At the r2SCAN+rVV10 level, orthorhombic Y₃MgC₃ (Pmma) shows an energy above hull (E_hull) of 0.0 meV atom⁻¹, a cohesive energy of the solid of 5.84 eV per atom, a density of states at the Fermi level of 0.28 per eV per atom, an unrenormalized Sommerfeld coefficient γ0 of 4.62 mJ/(mol K²) and a density ρ of 4.07 g/cm³.